First-principles data

* trigonal Zn2KRbP2 [P-3m1]: r2SCANh+SOC atomic volume 25.1 Å3/atom
* TaWMo4 [Cmmm], -2% biaxial strain in the (010) plane: EAM (force field) atomic volume 15.7 Å3/atom
* trigonal Sn7Si2C3 [P3m1]: r2SCAN atomic volume 21.7 Å3/atom
* tetragonal AlGaCu2Te4 [I-4]: HSE06 atomic volume 27.7 Å3/atom
* rhombohedral Ni3Li2Ge2 [R-3m]: r2SCAN atomic volume 12.7 Å3/atom
* monoclinic IrLa4AsSe2 [P2/m]: r2SCAN+rVV10 atomic volume 28.5 Å3/atom
* tetragonal AlAg5 [P4/mmm], at a pressure of 1.5 GPa: HSE06 atomic volume 17.0 Å3/atom
* cubic LaAl2Ca [Fm-3m]: PBEsol atomic volume 25.6 Å3/atom